Calculated properties

Crystal & Symmetry & Functional & Energy of formation [eV per atom] & experiment \\
\hline
rhombohedral HfNO₂Y & R3m & r²SCAN+rVV10 & -3.21 & - \\
LiNbWO6 & P3 & r²SCAN & -2.55 & - \\
LaIrSnGe2 & I4mm & r²SCAN & -0.68 & - \\
monoclinic Bi₂CoHfO₆ & P2₁/c & r²SCAN & -1.93 & - \\
rhombohedral CoNiSi₄ & R3̄m & r²SCAN & -0.43 & - \\
monoclinic K₄Lu₉Na₅O₁₈ & C2/m & GGA-PBEsol & -2.82 & - \\
rhombohedral ordered Sr₃W₀.₅Mo₀.₅O₆ & R3̄ & r²SCAN & -2.91 & - \\
monoclinic C₂TaTi₂ & C2/m & GGA-PBE & -0.77 & - \\
verneite (Al₂Ca₃F₁₄Na₂) & - & r²SCAN & -3.89 & - \\
tetragonal F₂O₂RbW & P4/mmm & r²SCAN+rVV10 & -2.70 & - \\
trigonal BeMgSe₂ & P3m1 & PET-MAD-S 1.6+D3(BJ) (machine-learned potential) & -1.09 & - \\
cubic AgGa₂ & Fm3̄m & r²SCAN & 0.07 & - \\
trigonal AlInN₃Sc & P3m1 & GGA-PBE & -0.83 & - \\
hexagonal Rb₂S (dirubidium sulfide) & P6̄2m & r²SCAN+rVV10 & -1.22 & Rb2S (Fm-3m): formation enthalpy -83.2 kcal/mol (298 K) \\
MgZnF4 & I41/a & r²SCAN+rVV10 & -3.16 & - \\
orthorhombic GeHfOs & Ima2 & r²SCAN & -0.67 & - \\